{"formula": "tetragonal magnesium zirconium tungsten oxide MgZrWO6", "sg": "P4_2nm", "xc": "r²SCAN", "root-mean-square displacement of Mg along one axis at 0 K [Å]": 0.051, "root-mean-square displacement of Zr along one axis at 0 K [Å]": 0.037, "root-mean-square displacement of W along one axis at 0 K [Å]": 0.028, "root-mean-square displacement of O along one axis at 0 K [Å]": 0.054}
{"formula": "orthorhombic Cu2SiSeS2", "sg": "Imm2", "xc": "r²SCAN", "root-mean-square displacement of Cu along one axis at 0 K [Å]": 0.053, "root-mean-square displacement of Si along one axis at 0 K [Å]": 0.049, "root-mean-square displacement of Se along one axis at 0 K [Å]": 0.041, "root-mean-square displacement of S along one axis at 0 K [Å]": 0.049}
{"formula": "monoclinic rubidium sodium manganese oxide Rb2NaMnO4", "sg": "P2_1/m", "xc": "r²SCAN+U", "root-mean-square displacement of Rb along one axis at 0 K [Å]": 0.053, "root-mean-square displacement of Na along one axis at 0 K [Å]": 0.063, "root-mean-square displacement of Mn along one axis at 0 K [Å]": 0.043, "root-mean-square displacement of O along one axis at 0 K [Å]": 0.071}
{"formula": "alpha-NdB3O6", "xc": "r²SCAN", "root-mean-square displacement of Nd along one axis at 0 K [Å]": 0.031, "root-mean-square displacement of B along one axis at 0 K [Å]": 0.051, "root-mean-square displacement of O along one axis at 0 K [Å]": 0.056}